DFT results

## orthorhombic PdYGe2 (Immm)
r²SCAN results
optical dielectric constant (real part, 633 nm): 0.97
Im(ε) at 633 nm: 20

## tetragonal Pd3HfMg2 (P4/mmm)
r²SCAN results
optical dielectric constant (real part, 633 nm): -5.9
Im(ε) at 633 nm: 9.1